Simulation summary

At the r²SCAN+rVV10 level, a-Si0.36Al0.35Ti0.22P0.07O1.86 (remark: a learned potential made the glass) shows a harmonic heat capacity (500 K) of 0.935 J/(g K) and a harmonic heat capacity (600 K) of 0.989 J/(g K).
According to r²SCAN+rVV10, a-Si0.56Ti0.21Ca0.13B0.1O1.82 (remark: a learned potential made the glass) has a harmonic heat capacity (500 K) of 0.927 J/(g K) and a harmonic heat capacity (600 K) of 0.981 J/(g K).
According to r²SCAN+rVV10, a-Hf0.5Nb0.37Ta0.13O2.25 (remark: a learned potential made the glass) has a harmonic heat capacity (500 K) of 0.392 J/(g K) and a harmonic heat capacity (600 K) of 0.406 J/(g K).
At the r²SCAN+rVV10 level, a-B51C49 (mass density 1.772 g cm⁻³) (remark: a learned potential made the glass) shows a harmonic heat capacity (500 K) of 1.52 J/(g K) and a harmonic heat capacity (600 K) of 1.68 J/(g K).
At the r²SCAN+rVV10 level, a-SiZrOxNy (Si:Zr = 93:7, O:N = 13:87) (remark: a learned potential made the glass) shows a harmonic heat capacity (500 K) of 0.883 J/(g K) and a harmonic heat capacity (600 K) of 0.947 J/(g K).
At the r²SCAN+rVV10 level, a-Bi0.58Nb0.42O1.92 (remark: a learned potential made the glass) shows a harmonic heat capacity (100 K) of 0.150 J/(g K), a harmonic heat capacity (150 K) of 0.207 J/(g K), a harmonic heat capacity (200 K) of 0.250 J/(g K), a harmonic heat capacity (250 K) of 0.281 J/(g K), a harmonic heat capacity (300 K) of 0.303 J/(g K) and a harmonic heat capacity (400 K) of 0.331 J/(g K).
According to r²SCAN+rVV10, amorphous Al87La13 oxide (remark: a learned potential made the glass) has a harmonic heat capacity (100 K) of 0.205 J/(g K), a harmonic heat capacity (150 K) of 0.342 J/(g K), a harmonic heat capacity (200 K) of 0.461 J/(g K), a harmonic heat capacity (250 K) of 0.559 J/(g K), a harmonic heat capacity (300 K) of 0.635 J/(g K) and a harmonic heat capacity (400 K) of 0.740 J/(g K).
According to r²SCAN+rVV10, a-SiBMgOxNy (Si:B:Mg = 63:21:16, O:N = 78:22) (remark: a learned potential made the glass) has a harmonic heat capacity (500 K) of 1.03 J/(g K) and a harmonic heat capacity (600 K) of 1.10 J/(g K).
At the r²SCAN+rVV10 level, amorphous As12Ge8S80 (remark: a learned potential made the glass) shows a harmonic heat capacity (100 K) of 0.323 J/(g K), a harmonic heat capacity (150 K) of 0.417 J/(g K), a harmonic heat capacity (200 K) of 0.479 J/(g K), a harmonic heat capacity (250 K) of 0.518 J/(g K), a harmonic heat capacity (300 K) of 0.544 J/(g K) and a harmonic heat capacity (400 K) of 0.573 J/(g K).
At the r²SCAN+rVV10 level, amorphous Si72Ba28 oxynitride with 40% N (remark: a learned potential made the glass) shows a harmonic heat capacity (500 K) of 0.615 J/(g K) and a harmonic heat capacity (600 K) of 0.650 J/(g K).
At the r²SCAN+rVV10 level, amorphous As39Ge30Se31 (remark: a learned potential made the glass) shows a harmonic heat capacity (500 K) of 0.323 J/(g K) and a harmonic heat capacity (600 K) of 0.326 J/(g K).
According to r²SCAN+rVV10, a-B0.59Si0.41O1.705 (remark: a learned potential made the glass) has a harmonic heat capacity (500 K) of 1.10 J/(g K) and a harmonic heat capacity (600 K) of 1.18 J/(g K).